According to r2SCAN+rVV10, tetragonal Cd8Zn23MnTe32 (P-42m) has a volume of the conventional unit cell of 1904 Å³ and a number of formula units Z of 1.
According to r2SCAN meta-GGA, Na2TaNbSe6 (R3) has a volume of the conventional unit cell (hexagonal axes) of 742.6 Å³ and a number of formula units Z of 3.